DFT results

Co4TaTi5 [P4/mmm, no. 123] by r2SCAN meta-GGA => volume of the conventional unit cell (Z = 1) 141.9 Å³
Ti5Sn4 [P63/mcm] by r2SCAN meta-GGA => unit-cell volume 342.7 Å³, number of atoms in the cell 18, volume per atom 19.04 Å³
NiRu2Sc3 [P4/mmm, no. 123] by r2SCAN+rVV10 => unit-cell volume 95.42 Å³, number of formula units Z 1
CGaLa3 [Pnma, no. 62] by r2SCAN meta-GGA => unit-cell volume 549.8 Å³, number of formula units Z 4
γ′-Ni3Ti by HSE12s => volume of the conventional unit cell 44.88 Å³, number of atoms in the cell 4
Sc5TiZn6 [Immm, no. 71] by DFT (PBEsol) => cell volume V (Z = 2) 418.4 Å³, volume per atom 17.43 Å³
S2Se6TaW3 [P3m1, no. 156] by rev-vdW-DF2 => unit cell volume (Z = 1) 245.9 Å³, volume per atom 20.49 Å³
BaO6SrZr2 [Pmm2, no. 25] by DFT (PBEsol) => unit cell volume 144.0 Å³, number of atoms in the cell 10